Simulation summary

CsScInCl6 [P312]
functional: r²SCAN+rVV10
shortest Sc–Cl bond length: 2.50 Å
shortest In–Cl bond length: 2.72 Å
shortest Cs–Cl bond length: 3.43 Å

HfO₄Zr [Pc, #7], complex formed by a Ta-for-Hf substitution and a Ga-for-Hf substitution, modeled as an ordered alloy
functional: PBE0
remark: the host may rearrange around Ga_Hf–Ta_Hf(+2); the host may rearrange around Ga_Hf(+1)
binding energy of the complex for Ga_Hf[+] + Ta_Hf[+] → (Ga_Hf–Ta_Hf)[2+] (energy cost of separating the pair): 0.07 eV

YV₀.₅P₀.₅O₄ [I4₁/amd, #141], random-alloy phase
functional: HSE06
calculated bandgap: 4.75 eV

SrRh2F11 [I4/mcm], (101) surface, ending in F over F, from the bulk band edges
functional: HSE06
surface EA: 8.17 eV

(H3O)SbBr6·2H2O [P21/c]
functional: r²SCAN+rVV10
zz component of the Sb electric-field-gradient tensor in its principal axis system: 1.20 ×10²¹ V/m²
quadrupole asymmetry parameter for antimony: 0.91
magnitude of C_Q(Sb): 15.8 MHz
highest-frequency Sb NQR line: 4.24 MHz

Ga₂SeTe₂ [Cc, #9], at a temperature of 600 K
functional: r²SCAN+rVV10
frequency ω at which the normalized cumulative κ_L reaches 50%: 25 cm⁻¹
frequency ω at which the normalized cumulative κ_L reaches 90%: 74 cm⁻¹

wolframite InNbO₄
functional: vdW-DF2
electron effective mass: 1.08 m0

Ni3Cu [I4/mmm]
functional: r2SCAN
zz component of the Cu electric-field-gradient tensor in its principal axis system: 0.32 ×10²¹ V/m²
quadrupole asymmetry parameter for copper: 0.00
magnitude of C_Q(Cu): 1.68 MHz
highest-frequency Cu NQR line: 0.842 MHz

FrZnSbTe3 [Cmcm]
functional: r²SCAN+rVV10
partial DOS of Zn 3d states at E_F per eV and Zn atom: 0.00
partial DOS of Sb 5s states at E_F per eV and Sb atom: 0.014
partial DOS of Sb 5p states at E_F per eV and Sb atom: 0.036
partial DOS of Te 5s states at E_F per eV and Te atom: 0.001
partial DOS of Te 5p states at E_F per eV and Te atom: 0.020

SbScSe [P4/nmm, #129]
functional: r2SCAN
elastic constant C11: 135 GPa
elastic constant C12: 42.7 GPa
elastic constant C13: 19.8 GPa
elastic constant C33: 112 GPa
elastic constant C44: 25.4 GPa
elastic constant C66: 65.1 GPa

AlAsGaP [R3m, #160]
functional: TASK
TASK-calculated energy separation between the lowest direct gap and the fundamental gap: 0.13 eV

N₈Sc₃Zr₅ [R3̄m, #166]
functional: r2SCAN
temperature coefficient of resistivity at 300 K: 0.46 % per K
electrical resistivity at 77 K: 1.1 μΩ-cm
lowest 8 nm nanowire resistivity among the three axes at 300 K: 29 μΩ-cm
current-weighted electron mean free path at 300 K: 6.3 nm
Drude lifetime τ_D at T = 300 K: 6.9 fs
electronic thermal conductivity LσT at 300 K (Wiedemann–Franz): 45 W/m·K

RhAl3 [P42/mnm], neutral Rh vacancy, 32-atom cell
functional: rev-vdW-DF2
near-Fermi-level density of states (DOS, window half-width ≈ 0.4 eV): 0.240 states/eV per atom

CuO₁₁V₄ [Cm, #8]
functional: r2SCAN
average QTAIM atomic volume of Cu: 9.3 Å3
average QTAIM atomic volume of V: 6.6 Å3
average QTAIM atomic volume of O: 13.5 Å3

InPt₂SrZn [I4̄m2, #119]
functional: HSE06
remark: doubtful: it includes the strain energy of another functional's geometry
heat of formation: -0.76 eV per atom

CrGa₃V₁₂ [Pmmm, #47]
functional: r2SCAN
n(Ga 4p) per atom summed over filled states: 2.7
gallium 4p band centre (filled states only, Fermi level at zero): -2.90 eV